First-principles data

Sc$_{2}$Co$_{5}$SnB$_{2}$ (space group P4/mbm) | r²SCAN (remark: metallic, and in good metals electrons carry most of the heat) | Pugh's ratio B/G: 1.65 | longitudinal acoustic velocity: 6.59 km s⁻¹ | transverse speed of sound: 3.81 km s⁻¹ | Debye velocity: 4.23 km s⁻¹ | Debye temperature: 554 K | minimum lattice thermal conductivity κ$_{min}$: 1.5 W m⁻¹ K⁻¹
Mg2Ga9Al (space group P4/mmm) | r²SCAN (remark: metallic, and in good metals electrons carry most of the heat) | Pugh's ratio B/G: 4.59 | longitudinal acoustic velocity: 3.75 km s⁻¹ | transverse speed of sound: 1.54 km s⁻¹ | Debye velocity: 1.74 km s⁻¹ | Debye temperature: 199 K | minimum lattice thermal conductivity κ$_{min}$: 0.56 W m⁻¹ K⁻¹
Sr2PdAuGa4 (space group Amm2) | r²SCAN (remark: metallic, and in good metals electrons carry most of the heat) | Pugh's ratio B/G: 2.23 | longitudinal acoustic velocity: 3.52 km s⁻¹ | transverse speed of sound: 1.86 km s⁻¹ | Debye velocity: 2.08 km s⁻¹ | Debye temperature: 221 K | minimum lattice thermal conductivity κ$_{min}$: 0.51 W m⁻¹ K⁻¹
Ta2IrB2 (space group P4/mbm) | r²SCAN (remark: metallic, and in good metals electrons carry most of the heat) | Pugh's ratio B/G: 1.83 | longitudinal acoustic velocity: 5.81 km s⁻¹ | transverse speed of sound: 3.27 km s⁻¹ | Debye velocity: 3.64 km s⁻¹ | Debye temperature: 474 K | minimum lattice thermal conductivity κ$_{min}$: 1.3 W m⁻¹ K⁻¹